Calculated properties

Crystal  Symmetry  System  Theory  Median group velocity vg of the heat carriers in the direction of maximum thermal conductivity [km s⁻¹]  Median relaxation time of heat-carrying phonons along the highest-κ direction [ps]
Ca₂SnI₆  P3̄1m, No. 162  at 300 kelvin  r²SCAN+rVV10  1.0  10